compound & space group & functional & result \\
\hline
TaNbCo3Ag & R3m & r2SCAN meta-GGA & conventional cell volume (hexagonal axes, Z = 3) 245.6 Å³ \\
AlIn$_2$PSb$_2$ & Pm, #6 & r2SCAN meta-GGA & conventional cell volume 357.1 Å³; number of formula units Z 2; volume per atom 29.76 Å³ \\
La$_2$O$_2$Sb & I4/mmm, #139 & r2SCAN meta-GGA & conventional cell volume (10 atoms) 230.6 Å³ \\
VNi$_2$Ag intermetallic & P4/mmm, #123 & HISS & conventional cell volume 50.59 Å³; number of atoms in the cell 4 \\